{"compound": "K5SnBi3", "space_group": "P21/c", "method": "r2SCAN+rVV10", "energy above hull [meV/atom]": 7, "cohesive energy [eV/atom]": 2.23, "density [g/cm³]": 4.37, "formation energy with spin-orbit coupling [eV/atom]": -0.488}
{"compound": "Ba(NO3)Cl", "space_group": "Pnma", "method": "r²SCAN", "hole mass (along b) [m_e]": 2.1, "hole mass (along a) [m_e]": 15, "hole mass (along c) [m_e]": 28}
{"compound": "MnScGaS4", "space_group": "Pnma", "method": "r²SCAN", "electron density of states mass [m_e]": 1.3, "effective density of conduction states at 300 K [per cm³]": 3.5e+19, "distance to the next conduction band of its spin [eV]": 0.15, "hole mass [m_e]": 1.9, "hole density of states mass [m_e]": 2.3, "effective density of valence states at 300 K [per cm³]": 8.5e+19}
{"compound": "CsSm(CO3)2", "space_group": "C2/c", "system": "H interstitial defect", "method": "r2SCAN with HSE06 band edges", "remark": "4f levels left out", "transition level above valence band (+1/-1) [eV]": 3.67, "transition level below conduction band (+1/-1) [eV]": 2.38}
{"compound": "HfGe(BO3)2", "space_group": "R-3", "method": "r²SCAN", "mean Bader charge (Hf) [e]": 2.80, "mean Bader charge (Ge) [e]": 1.43, "mean Bader charge (B) [e]": 2.42, "mean Bader charge (O) [e]": -1.51}
{"compound": "AlNi2Cu5", "space_group": "C2/m", "system": "at 5 GPa", "method": "PET-OMAD-S (machine-learned potential)", "volume [Å³/atom]": 11}
{"compound": "Ag2Sn5", "space_group": "C2/m", "system": "lattice fixed to that of Ag2In5", "method": "AM05", "remark": "doubtful", "density of states within about 0.2 eV of the Fermi level [states/eV per atom]": 0.406}
{"compound": "LiBeP", "space_group": "P4/nmm", "method": "AFQMC on cohesion (against r2SCAN)", "correction by AFQMC to the cohesive energy [eV per atom]": -0.01}
{"compound": "AuInS2", "space_group": "R-3m", "system": "-1% uniaxial strain along [0001]", "method": "r²SCAN", "calculated band gap [eV]": 1.3}
{"compound": "La5Y3S8", "space_group": "R-3m", "method": "r²SCAN", "mean Bader charge (La) [e]": 1.52, "mean Bader charge (Y) [e]": 1.81, "mean Bader charge (S) [e]": -1.63}
{"compound": "MnScSe3", "space_group": "R-3", "method": "r²SCAN", "quadrupole coupling size (Sc) [MHz]": 0.538, "highest NQR line (Sc) [MHz]": 0.115, "field gradient Vzz (Se) [×10²¹ V/m²]": -13.4, "field gradient's asymmetry (Se)": 0.61}
{"compound": "BaAl4O7", "space_group": "Pmn2_1", "method": "r2SCAN shifted to the HSE06 gap", "onset of direct absorption at 1 per μm [eV]": 6.62, "calculated onset above band gap [eV]": 0.56, "onset of direct absorption at 10 per μm [eV]": 7.38, "direct absorption at 589 nm [per μm]": 0.00, "efficiency of an ideal solar cell 0.5 μm thick by direct absorption [%]": 0.0}